Simulation summary

compound  space group  case  observed  theory  result
2H-VS2  P63/mmc  -  -  HSE06+D3(BJ)  softest optical mode frequency at q = 0 (negative if unstable) 41.89 cm-1
Rb2Pt3S4 (001) surface  No. 69  top layer Rb, then 2 S  -  r²SCAN+rVV10  E_surf 0.19 J m⁻²
HfSn2S6  No. 12  -  -  MACE-MPA-0+D3(BJ) (machine-learned potential)  softest optical mode frequency at q = 0 (negative if unstable) 44.51 cm-1
BaAuZn11  No. 12  -  -  r2SCAN  mean atoms-in-molecules (AIM) basin volume for Ba 24.8 Å3; mean atoms-in-molecules (AIM) basin volume for Au 22.4 Å3; mean atoms-in-molecules (AIM) basin volume for Zn 15.8 Å3
C4H8Cd3N6O10S2  No. 14  -  -  r²SCAN+rVV10 shifted to the HSE06 gap  long-wavelength limit of the optical refractive index n∞ 1.65; optical dielectric constant 2.73; real refractive index (589 nm) 1.67; zero-frequency electronic birefringence Δn(0) 0.145; Δn at 589 nm 0.154; Abbe number 53
BaLaRu2Ge2  P4mm  -  -  r2SCAN  La quadrupolar coupling constant CQ (absolute value) 20.9 MHz; highest zero-field quadrupole resonance frequency of the La nuclei 4.49 MHz; electric field gradient (EFG) Vzz at ruthenium nuclei 6.01 ×10²¹ V/m²; ruthenium electric field gradient (EFG) asymmetry parameter 0.30; Ru quadrupolar coupling constant CQ (absolute value) 66.9 MHz; highest zero-field quadrupole resonance frequency of the Ru nuclei 19.7 MHz
Cs2S2O3·H2O  No. 12  -  -  r2SCAN  static dielectric constant 6.4
Ti5Si4  No. 62  calculated at 300 K  -  r2SCAN  median heat-carrier MFP 50 nm; median phonon group velocity (heat-carrying modes) 4.4 km s⁻¹; median phonon lifetime (heat-carrying modes) 10 ps
ordered TiFeIrIn0.5Ga0.5  No. 115  -  -  r2SCAN  imaginary part of the dielectric constant due to interband transitions at 3 eV 21; imaginary part of the dielectric constant due to interband transitions at 5 eV 12
Pb3Se2Br2  C2/m  -  -  r²SCAN+rVV10 shifted to the HSE06 gap  theoretical excess of the optical onset over the energy gap 0.17 eV; photon energy at which the direct absorption coefficient reaches 10 μm⁻¹ 2.56 eV; optical absorption coefficient for vertical transitions at a wavelength of 589 nm 2.3 per μm; ideal solar cell efficiency for a 0.5 μm thick absorber with direct absorption only 23.9 %
La2PdPt3Zn4  No. 115  -  -  r2SCAN  5d orbital population per La atom (occupied states) 2.2; occupied La 5d band center relative to the Fermi level -2.90 eV; 4f orbital population per La atom (occupied states) 0.2; occupied La 4f band center relative to the Fermi level -2.24 eV; 4d orbital population per Pd atom (occupied states) 9.4; occupied Pd 4d band center relative to the Fermi level -3.23 eV
ordered PbSi0.5Ge1.5  No. 44  -  -  LDA  electronic density of states near the Fermi level (within about 0.2 eV) 0.240 states/eV per atom
Ca2In8Ga  No. 123  -  -  r2SCAN  ΔHf -0.28 eV per atom
LiFe4CrO8  No. 12  -  Li0.5Fe2Cr0.5O4 (alloy, spinel): saturation moment per atom 0.231 μB  r²SCAN+U  magnetisation μ0M 0.24 T
WMoNiB2  No. 44  -  -  r2SCAN  mean net atomic charge of W from Bader analysis 0.91 e; mean net atomic charge of Mo from Bader analysis 0.85 e; mean net atomic charge of Ni from Bader analysis -0.28 e; mean net atomic charge of B from Bader analysis -0.74 e
ordered SI0.5Cl0.5  No. 2  -  -  r²SCAN+rVV10  density of states effective mass for electrons 3.8 m_e; 300 K effective density of conduction-band states NC 1.9e+20 cm⁻³; energy of the next conduction band above the lowest one 0.47 eV; mh* 1.7 m_e; valence-band density-of-states effective mass 2.9 m_e; valence band effective density of states Nv at 300 K 1.2e+20 cm⁻³